Simulation summary

Calculations on tetragonal Cu2MoSe4 (I-42m, No. 121) with r2SCAN+D4 yield an energy barrier for interlayer sliding of 5.59 meV/Å^2 and a sliding energy barrier (higher value if there are two interlayer gaps) of 5.59 meV/Å^2. With r2SCAN+rVV10, we obtain for orthorhombic TmGaS3 (Ama2, No. 40) an energy barrier for interlayer sliding of 2.77 meV/Å^2 and a sliding energy barrier (higher value if there are two interlayer gaps) of 2.77 meV/Å^2. With r2SCAN+rVV10, we obtain for rhombohedral digallium triselenide (R-3m, No. 166) an energy barrier for interlayer sliding of 3.05 meV/Å^2.